DFT results

Task: estimate the a thermal average over PBEsol's bands (fitted to HSE06's, with spin-orbit coupling) result for WLi2S4 (I-42m).
Answer: n-type conductivity effective mass from HSE06 bands 0.818 m_0